DFT results

When CaNiSiO₄·H₂O (space group Cc) is calculated with r2SCAN+U shifted to the HSE06 gap, the refractive index at 589 nm (at 49° from c) is 1.70, the refractive index at 589 nm (along b) is 1.71 and the refractive index at 589 nm (at 39° from a) is 1.72.
When CdPuCl₆ (space group C2/m) is calculated with r2SCAN+rVV10, the hole mass (at 2° from [10−1]) is 1.3 m_e, the hole mass (at 2° from [101]) is 4.4 m_e and the hole mass (along b) is 11 m_e.
When Ga₃Al₅As₃Sb₅ (space group R3m) is calculated with HSE06 hybrid DFT, the theoretical band gap is 0.42 eV.
When p-type conduction in Hf₃O₃N₂ (space group Cmc2₁) is calculated with HSE06+SOC, the Seebeck coefficient at 900 K (doping 1e+18 per cm³) is 800 μV/K, the Seebeck coefficient at 900 K (doping 1e+19 per cm³) is 602 μV/K, the Seebeck coefficient at 900 K (doping 1e+20 per cm³) is 404 μV/K and the Seebeck coefficient at 900 K (doping 1e+21 per cm³) is 206 μV/K.